Q: What does DFT (r2SCAN) give for cubic Y-Pd-Ga compound Y4PdGa12 in Im-3m?
A: The cell volume per atom is 18.6 Å³/atom.